First-principles data

r2SCAN meta-GGA predicts that BaAs2O6 (space group P63/mcm) (at 300 K) has an upper cut-off frequency enclosing 50% of the integrated spectral thermal conductivity κ(ω) for 100 nm grains of 115 1/cm and an upper cut-off frequency enclosing 90% of the integrated spectral thermal conductivity κ(ω) for 100 nm grains of 354 1/cm.
r2SCAN+rVV10 gives CuP₄Se₄I (space group Cmce, orthorhombic) (calculated at 300 K) an upper cut-off frequency enclosing 50% of the integrated spectral thermal conductivity κ(ω) for 100 nm grains of 38 1/cm and an upper cut-off frequency enclosing 90% of the integrated spectral thermal conductivity κ(ω) for 100 nm grains of 121 1/cm.
r2SCAN+U gives Cr(SeO₃)F (space group P-1, triclinic) (calculated at 300 K) an upper cut-off frequency enclosing 50% of the integrated spectral thermal conductivity κ(ω) for 100 nm grains of 87 1/cm and an upper cut-off frequency enclosing 90% of the integrated spectral thermal conductivity κ(ω) for 100 nm grains of 288 1/cm.
r2SCAN meta-GGA predicts that melilite-type Er₂Be₂GeO₇ (calculated at 300 K) has an upper cut-off frequency enclosing 50% of the integrated spectral thermal conductivity κ(ω) for 100 nm grains of 64 1/cm and an upper cut-off frequency enclosing 90% of the integrated spectral thermal conductivity κ(ω) for 100 nm grains of 325 1/cm.
r2SCAN meta-GGA gives hexagonal nickel selenide (calculated at 300 K) an upper cut-off frequency enclosing 50% of the integrated spectral thermal conductivity κ(ω) for 100 nm grains of 106 1/cm and an upper cut-off frequency enclosing 90% of the integrated spectral thermal conductivity κ(ω) for 100 nm grains of 166 1/cm.
r2SCAN+rVV10 predicts that BaAl₂Se₂S₂ (space group Cccm, orthorhombic) (calculated at 300 K) has an upper cut-off frequency enclosing 50% of the integrated spectral thermal conductivity κ(ω) for 100 nm grains of 54 1/cm and an upper cut-off frequency enclosing 90% of the integrated spectral thermal conductivity κ(ω) for 100 nm grains of 170 1/cm.
r2SCAN meta-GGA predicts that Zn₂SiO₅ (space group Imm2, orthorhombic) (calculated at 300 K) has an upper cut-off frequency enclosing 50% of the integrated spectral thermal conductivity κ(ω) for 100 nm grains of 61 1/cm and an upper cut-off frequency enclosing 90% of the integrated spectral thermal conductivity κ(ω) for 100 nm grains of 132 1/cm.
r2SCAN+U gives PbSb2O6-type manganese antimonate (calculated at 600 K) an upper cut-off frequency enclosing 50% of the integrated spectral thermal conductivity κ(ω) for 100 nm grains of 94 1/cm and an upper cut-off frequency enclosing 90% of the integrated spectral thermal conductivity κ(ω) for 100 nm grains of 333 1/cm.